Computed values

When MgSeO₄ (magnesium selenate) [Cmcm] is calculated with hybrid DFT (HSE06), the theoretical least direct gap is 5.57 eV and the density is 3.77 g/cm³.
When Cd₂CuGaTe₄ [I4̄2m] is calculated with hybrid DFT (HSE06), the theoretical least direct gap is 1.32 eV, the density is 5.74 g/cm³ and the energy above competing phases is 21 meV/atom.